First-principles data

Task: estimate the BEEF-vdW result for L12 Fe3Pt.
Answer: magnetic moment 8.75 μB per formula unit

Q: What does r²SCAN give for BaAgScTe3 in Cmcm, orthorhombic?
A: The magnetic moment is 0.00 μB per formula unit.

Q: What does OFR2 give for Co3Cu7 in C2/m (remark: another spin order may be lower)?
A: The total spin moment per formula unit is 4.71 μB.

Task: estimate the LDA result for MnCo7 in Fm-3m, cubic.
Answer: total magnetization 1.41 μB per formula unit

Task: estimate the PBE result for RbCuO in Cmcm, orthorhombic.
Answer: magnetic moment 0.00 μB per formula unit

Task: estimate the r²SCAN result for MgAu2F8 in P21/c.
Answer: magnetic moment 0.00 μB/formula unit

Task: estimate the r²SCAN result for Fe2MnSi in P42/mmc.
Answer: net magnetic moment 7.21 μB per formula unit

Task: estimate the r²SCAN result for MgBe2P2 in P-3m1, trigonal.
Answer: magnetic moment 0.00 μB per formula unit

Task: estimate the r²SCANh result for NaCuSe in P4/nmm.
Answer: total spin moment 0.00 μB per formula unit

Q: What does PBE give for K3MoI6 in Fm-3m, cubic (remark: another spin order may be lower)?
A: The total magnetic moment is 3.0 μB/formula unit.

Task: estimate the r²SCAN result for LiNbO2 in P-6m2.
Answer: total magnetization 0.00 μB per formula unit

Task: estimate the r²SCAN+rVV10 result for Mg2IrH5 in Cmcm.
Answer: total magnetization 0.00 μB per formula unit

Task: estimate the LDA (VWN) result for Np2Pt2Sn in P4/mbm, tetragonal (remark: another spin order may be lower).
Answer: magnetic moment per formula unit 7.14 μB

Task: estimate the LDA result for orthorhombic LuFeO3.
Answer: total spin moment 1.0 μB per formula unit

Q: What does PBEsol give for MnRh2Ga in Fm-3m (remark: other calculations of this phase find no net moment)?
A: The net moment is 4.08 μB/formula unit.

Task: estimate the r²SCAN+rVV10 result for RbSH in P4/nmm.
Answer: magnetic moment 0.00 μB per formula unit

Q: What does r²SCAN give for Sr3Nb2CS4 in P21/c?
A: The total spin moment is 0.00 μB/formula unit.

Task: estimate the r²SCAN result for TiVGe in P-62m, hexagonal.
Answer: total magnetic moment per formula unit 1.43 Bohr magnetons

Q: What does r²SCAN+U give for BaFeO3 in Cm, monoclinic?
A: The magnetic moment is 0.00 μB per formula unit.

Q: What does AM05 give for VNi in Pm-3m, cubic (remark: another spin order may be lower)?
A: The net magnetic moment is 0.98 μB per formula unit.

Task: estimate the r²SCAN+rVV10 result for CsCuHfSe3 in Cmcm, orthorhombic.
Answer: magnetic moment 0.00 μB per formula unit

Q: What does PBE give for Lu4FeIn6Ga6 in Im-3m (remark: another spin order may be lower)?
A: The net magnetic moment is 1.45 μB/formula unit.

Q: What does r²SCAN give for In2RuO5 in C2/m, monoclinic?
A: The net moment is 0.00 μB/formula unit.

Q: What does PBE+D3(BJ) give for MnVS4 in P-6m2, hexagonal (remark: another spin order may be lower)?
A: The magnetic moment per formula unit is 1.48 μB.